{"compound": "Ba2BiInSe5", "space_group": "Cmc21, #36", "system": "Bi vacancy, under the most favorable growth conditions for the defect", "method": "r2SCAN+rVV10 with HSE06 band edges", "remark": "further charges may be stable", "formation energy with Fermi level at valence band top (charge +3) [eV]": 0.66, "formation energy with Fermi level at valence band top (charge +1) [eV]": 0.88, "formation energy with Fermi level at valence band top (charge -1) [eV]": 2.62, "formation energy with Fermi level at valence band top (charge -2) [eV]": 3.46, "formation energy with Fermi level at valence band top (charge -3) [eV]": 4.39}
{"compound": "PbSc2S4", "space_group": "Pnma", "method": "r2SCAN", "mean electron mass [electron masses]": 1.00}
{"compound": "BaSiF6", "space_group": "R-3m", "system": "electrons", "method": "HSE06 + spin-orbit coupling", "Seebeck coefficient at 300 K (doping 1e+18 per cm³) [μV/K]": -403, "Seebeck coefficient at 300 K (doping 1e+19 per cm³) [μV/K]": -213, "Seebeck coefficient at 300 K (doping 1e+20 per cm³) [μV/K]": -67}
{"compound": "KCu2NbSe4", "space_group": "Ama2, #40", "system": "Se vacancy, 4b (0.25 0.29 0.49), allowed μi giving the lowest defect E_form", "method": "r2SCAN+rVV10 with HSE06 band edges", "remark": "further charges may be stable", "formation energy with Fermi level in mid gap [eV]": 2.76}
{"compound": "MnNbCl6", "space_group": "P-31c, #163", "method": "HSE06", "computed least direct gap [eV]": 1.54}
{"compound": "V5W3O20", "space_group": "P-1, #2", "method": "r2SCAN+U", "electron mass (at 6° from a) [m_e]": 26}
{"compound": "Cs2VBr5Cl", "space_group": "Fmm2", "method": "r2SCAN+U+rVV10", "energy of formation [eV per atom]": -1.5}
{"compound": "SrNb(PO4)2", "space_group": "C2/m, #12", "method": "r2SCAN", "Neel temperature [K]": 6.4, "mean field temperature [K]": 39, "Curie Weiss temperature [K]": -38}
{"compound": "TiMoSSe3", "space_group": "P3m1, #156", "method": "LDA", "elastic constant C33 [GPa]": 51.66, "elastic constant C44 [GPa]": 9.70, "Poisson's ratio (Hill average)": 0.282}
{"compound": "TiTc(100)/Y2Ti2O7(100) interface", "method": "r2SCAN+rVV10", "shortest distance across [Å]": 2.10, "interface dipole [eV]": 0.74}
{"compound": "SrIn2P2", "space_group": "P63/mmc, #194", "system": "p-type carriers", "method": "HSE06 + spin-orbit coupling", "Seebeck coefficient at 900 K (doping 1e+18 per cm³) [μV/K]": 478, "Seebeck coefficient at 900 K (doping 1e+19 per cm³) [μV/K]": 285, "Seebeck coefficient at 900 K (doping 1e+20 per cm³) [μV/K]": 115}
{"compound": "Ba2InGa4Al3", "space_group": "P-4m2, #115", "system": "(001) face, Al-terminated, with 2 Ga beneath and, on the other side, Ba-terminated, with Ga beneath", "method": "r2SCAN", "mean surface energy [J/m²]": 1.01, "mean tensile surface stress averaged over directions [N/m]": 0.3}